With r2SCAN+rVV10, we obtain for RuRhTe6 (P-1, triclinic) a plasma frequency of 2.61 eV, a rms Fermi velocity of 3.75 ×10⁵ m/s, a resistivity times mean free path of 28.6 ×10⁻¹⁶ Ω m², a lowest plasma frequency of 2.21 eV, a highest plasma frequency of 2.94 eV and a resistivity times mean free path along best axis of 23.4 ×10⁻¹⁶ Ω m². With DFT-r2SCAN, we obtain for the (0 0 1) surface plane of AlZnPt2 (P4/mmm, tetragonal) (top layer half a layer of Zn, then Pt) an outer atoms move out from slab middle (Zn) of -0.28 Å. With r2SCAN+rVV10, we obtain for 1L phosphorene/Ir(100) (remark: the sheet didn't stay whole) a unrelaxed work of separation of 5.77 J/m², a spacing of 1.59 Å, a work function of the contact of 5.73 eV and a change of vacuum level on adding the sheet of -1.79 eV. Calculations on Sn4SrBaO6 (Amm2, orthorhombic) with DFT-r2SCAN yield a mean electron effective mass of 0.21 electron masses.